Simulation summary

r²SCAN+U+rVV10 gives GeW2O7 (P21) a ΔEf of -2.03 eV atom⁻¹.
DFT (r2SCAN) predicts that AlGeTaO6 (P42nm) has a ΔEf of -2.71 eV atom⁻¹.
DFT (r2SCAN) gives Ti2BC (Cmcm) a ΔEf of -0.95 eV atom⁻¹.
r²SCAN+rVV10 predicts that C10H13NO4 (P-1) has a ΔEf of -0.35 eV atom⁻¹.
r²SCAN+rVV10 gives C16H15N3O6 (P1) a ΔEf of -0.27 eV atom⁻¹.
DFT (r2SCAN) gives CaAu2(SO4)4 (C2/m) a ΔEf of -1.35 eV atom⁻¹.
DFT (r2SCAN) predicts that Tl2NiBr5 (I4mm) has a ΔEf of -0.82 eV atom⁻¹.
DFT (r2SCAN) predicts that LiAc2SbO6 (C2/m) has a ΔEf of -2.87 eV atom⁻¹.